| compound | symmetry | system | method | net spin moment [μB per atom] |
|---|---|---|---|---|
| LuZn2Hf2F15 | P2/c | - | PBE0 | 0.0 |
| Rb3ReH6 | Fm-3m | on the lattice of Cs3ReH6 | PBEsol | 0.2 |
| Ba2Cu2USe5 | C2/m | - | r2SCAN+rVV10 | 0.2 |
| AlMoO3 | Cm | - | HSE06 | 0.0 |